Calculated properties

Within PET-OMat-S (machine-learned potential), Mg4PtAgGe2 in P-6m2 is found to have a unit cell volume (8 atoms) of 151.7 Å³. LiIn3AlGeSb3 in Cm was studied in r²SCAN, where its unit cell volume equals 526.0 Å³ and its number of formula units Z equals 2. Within optB86b-vdW, full-Heusler ZrNi2Sn is found to have a volume of the conventional unit cell (16 atoms) of 246.8 Å³ and a volume per atom of 15.42 Å³. Dy6ReO12 in R-3 was studied in r²SCAN, where its cell volume V (hexagonal axes, 57 atoms) equals 764.9 Å³ and its volume per atom equals 13.42 Å³. α-anhydrous beryllium sulfate was studied in r²SCAN, where its unit-cell volume equals 139.7 Å³, its number of atoms in the cell equals 12 and its volume per atom equals 11.64 Å³. Within GGA-PBEsol, Rb2Cu2HfS4 in C222 is found to have a volume of the conventional unit cell (18 atoms) of 419.7 Å³. Within r2SCAN+rVV10, cubic antiperovskite Rb3OBr is found to have a cell volume (5 atoms) of 159.8 Å³. TlSbSeS in P2_1/m was studied in vdW-DF3-opt2, where its volume of the conventional unit cell equals 221.1 Å³ and its number of atoms in the cell equals 8. Within r2SCAN+rVV10, thorium(III) chloride in P6_3/mcm is found to have a cell volume of 246.6 Å³, a number of formula units Z of 2 and a volume per atom of 30.83 Å³. Within GGA-PBEsol, HgZnS2 in P63mc is found to have a unit cell volume of 176.9 Å³ and a number of formula units Z of 2. Within r2SCAN+rVV10, hcp hafnium metal is found to have a unit-cell volume (2 atoms) of 44.18 Å³. Zr2CH in Fd-3m was studied in GGA-PBE, where its unit-cell volume equals 816.6 Å³, its number of atoms in the cell equals 64 and its volume per atom equals 12.76 Å³. zirconium monotelluride in P4/nmm was studied in HSE06+D3(BJ), where its unit cell volume (4 atoms) equals 90.52 Å³ and its volume per atom equals 22.63 Å³. Within HISS, CoPdNi4 in Cmmm (remark: doubtful: the cell isn't fully relaxed) is found to have a conventional cell volume of 154.8 Å³ and a number of formula units Z of 2. Sn4Ge3 in C2/m was studied in GGA-PBEsol, where its conventional cell volume equals 336.3 Å³ and its number of formula units Z equals 2. B3N2Sb in P6_3/mmc was studied in rVV10, where its volume of the unit cell (12 atoms) equals 172.9 Å³ and its volume per atom equals 14.41 Å³.